MgRhOsO6 (P4_2nm, #102) by r²SCAN -> electron band mass 0.99 m₀
TaRuB (Pbam, #55) by r²SCAN -> Drude plasma energy ħΩ_p 2.74 eV, root-mean-square Fermi velocity 2.59 ×10⁵ m/s, figure of merit ρ_0λ 18.2 ×10⁻¹⁶ Ω m², plasma frequency along the direction where it is lowest 1.43 eV, maximum plasma frequency 4.20 eV, ρλ along the most favorable axis 8.26 ×10⁻¹⁶ Ω m²
Ta2Fe3GaAs (R3m, #160) by r²SCAN -> shear modulus of elasticity 117 GPa, Young's modulus of elasticity 298 GPa
Li4FeTeO6 (C2, #5) by r2SCAN+U -> magnetic moment 0.3 μB per atom
ScWO4 (Cmmm, #65) by r2SCAN+U (remark: without LO-TO splitting) -> highest optical phonon frequency at Γ 836 cm⁻¹
Ca2P2S6 (P2_1/c, #14), hole-type charge carriers by HSE06+SOC -> (PF/τ)_max (300 K) 15 ×10¹⁰ W/(m K² s), (PF/τ)_max (600 K) 22 ×10¹⁰ W/(m K² s), (PF/τ)_max (900 K) 23 ×10¹⁰ W/(m K² s)
ZrRhPdZn (F-43m, #216) by r²SCAN -> 400–700 nm absorption cross section per volume of a sphere in water in the small-particle limit 14 μm²/μm³, 700–1350 nm absorption cross section per volume of a sphere in water in the small-particle limit 7.9 μm²/μm³
Y6Rh2AsTe3 (C2/m) by r2SCAN+rVV10 -> ρ × λ (worst axis) 32.9 ×10⁻¹⁶ Ω m²
Y4SiTe3 (Cmmm, #65) by r2SCAN+rVV10 -> Im ε_inter at ħω = 0.5 eV 15, Im ε_inter at ħω = 0.75 eV 4.1, Im ε_inter at ħω = 1 eV 5.6, Im ε_inter at ħω = 1.25 eV 6.7, Im ε_inter at ħω = 1.5 eV 5.5, Im ε_inter at ħω = 2 eV 7.8
Ti4CN2O (P2/m, #10) by r²SCAN -> a-axis length 5.212 Å, b lattice parameter 3.011 Å, unit cell dimension c 5.252 Å, crystal density 5.288 g/cm^3, nearest-neighbor distance averaged over all atoms 2.100 Å, ∠(a, c) of the conventional cell 109.5 °
In5N2P2As (R3m) by GGA-PBEsol -> enthalpy of formation 0.1 eV per atom
Au2SnS2Se (Cmc21) by GGA-PBEsol -> lowest zone-center optical phonon frequency (negative if imaginary) 27.18 cm⁻¹
NaTlF4 (P3_121, #152) by r²SCAN -> vibrational free energy F_vib at T = 50 K 42 meV/atom, vibrational free energy F_vib at T = 100 K 39 meV/atom, vibrational free energy F_vib at T = 200 K 24 meV/atom, vibrational free energy F_vib at T = 298 K -1 meV/atom, vibrational free energy F_vib at T = 600 K -117 meV/atom, vibrational free energy F_vib at T = 1000 K -330 meV/atom
FeCo3B4 (Pm) by r2SCAN+DMFT at 600 K with a fixed double counting -> share of the density of states projected onto magnetic ions at the poorer gap edge in dynamical mean-field theory (0 if there is no gap or a wide band sets it) 0.00 %
C8H6N6NiZn (C2/c) by r2SCAN+rVV10 -> closest C–H contact distance 1.09 Å, closest C–N contact distance 1.16 Å, closest Ni–C contact distance 1.82 Å, closest Zn–N contact distance 1.93 Å
Sr3CaPtO6 (R-3c, #167) by r²SCAN -> effective mass of conduction electrons within the a–b plane 4.7 m₀, electron m* (∥ c) 3.8 m₀
Ca6Zn2As2Se5 (R-3m, #166), compare: mixture by GGA-PBEsol -> V_PBEsol 23.59 A^3/atom, formation energy calculated with the PBEsol functional -1.585 eV per atom
Mg3HgO4 (Cmmm, #65) by r²SCAN -> average on-site harmonic force constant for magnesium 136 N/m, average on-site harmonic force constant for mercury 170 N/m, average on-site harmonic force constant for oxygen 144 N/m
K3SiF7 (P4/mbm, #127) by r²SCAN -> average volume of potassium atoms by Bader partitioning 18.9 Å³, average volume of silicon atoms by Bader partitioning 2.3 Å³, average volume of fluorine atoms by Bader partitioning 14.5 Å³
monazite-type CaSeO4 (P21/c), holes by r2SCAN+SOC (remark: The holes are so heavy that they may hop rather than move in bands, which the calculation assumes) -> S at carrier concentration 1e+18 cm⁻³ and T = 900 K 862 μV K⁻¹, S at carrier concentration 1e+19 cm⁻³ and T = 900 K 664 μV K⁻¹, S at carrier concentration 1e+20 cm⁻³ and T = 900 K 466 μV K⁻¹, S at carrier concentration 1e+21 cm⁻³ and T = 900 K 268 μV K⁻¹
Cu2CoGa (P4/mmm, #123) by r²SCAN -> calculated VBM–CBM gap 0.0 eV
α-zinc orthovanadate, neutral oxygen vacancy (Vac_O), Wyckoff site 8f, x = 0, y = 0.25, z = 0.23, O-rich chemical potential by r²SCAN -> E_f (unrelaxed) 5.26 eV, ΔM_tot 0.0 μ_B
K2Co2PdSe4 (Fmmm, #69) by r²SCAN -> mean Bader charge on potassium atoms 0.82 e, mean Bader charge on cobalt atoms 0.49 e, mean Bader charge on palladium atoms -0.02 e, mean Bader charge on selenium atoms -0.65 e
Pd13Te3 (100) (Fd-3m)/KO (010) (Cmce) by r2SCAN+rVV10 (remark: this method failed a lab check: work of separation) -> ideal work of separation 0.83 J m⁻²